DFT results

With r2SCAN+U, we obtain for BaVF6 (C2/m) a net magnetization of 0.10 T.
Calculations on In4Al2NAs5 (P3m1) (-3% biaxial strain in the (0001) plane) with r²SCAN yield an a of 3.965 Å, a lattice parameter c of 20.41 Å, a density ρ of 5.390 g/cc, a mean nearest-neighbor separation of 2.382 Å, a d_min(In–first shell) of 2.358 Å and a maximum first-shell bond length around indium of 2.630 Å.
Calculations on BaCa2MnSe4 (barium calcium manganese selenide) (Cmcm, no. 63) with r2SCAN+rVV10 yield a largest spin magnetic moment in an atom-centered sphere of 4.13 Bohr magnetons.
With r²SCAN, we obtain for Y2Ag3Cd3 intermetallic (R3m, no. 160) an average net Bader charge per Y atom of 1.64 e, an average net Bader charge per Ag atom of -0.80 e and an average net Bader charge per Cd atom of -0.30 e.
Calculations on Ba2La3S6 (C2/m) with r2SCAN+rVV10 yield a resistivity–mean free path product along the worst axis of 52.3 ×10⁻¹⁶ Ω m².
With r²SCAN, we obtain for Cu4CrTe4 (copper chromium telluride) (I-42m, no. 121) a mean Cu Bader volume of 16.1 Å^3, a mean Cr Bader volume of 13.2 Å^3 and a mean Te Bader volume of 33.2 Å^3.
Calculations on the (100) face of Ti2CrRh intermetallic (P4/mmm, no. 123) (CrRh termination above 2 Ti) with r²SCAN yield a work function φ of 4.0 eV.
With PET-OMat-S (machine-learned potential), we obtain for NbNi5 intermetallic (C2/m, no. 12) (remark: without LO-TO splitting) a highest-frequency Γ mode without LO–TO splitting of 262 cm-1.
Calculations on FeOCl (Pmmn, no. 59) with r2SCAN+U+rVV10 (remark: in its own antiferromagnetic order) yield a net magnetization of 0.0 μ_B/atom.
Calculations on C11H10Br2O3 (P2_1, no. 4) with r2SCAN+rVV10 yield an electron density-of-states effective mass of 5.0 m0, an effective density of states at the conduction band edge at 300 K of 2.8e+20 cm⁻³, an energy difference between the first and second conduction bands of 0.43 eV, a hole effective mass of 3.9 m0, a density of states effective mass of holes of 4.2 m0 and a NV (300 K) of 2.2e+20 cm⁻³.
With GGA-PBEsol, we obtain for Cr3AgS8 (chromium silver sulfide) (C2/m, no. 12) a mean first-shell distance ⟨R⟩ for the S site of 2.082 Å.
Calculations on Cd2CoPtN (cadmium cobalt platinum nitride) (P4/mmm, no. 123) with TM yield an enthalpy of formation of 0.2 eV per atom.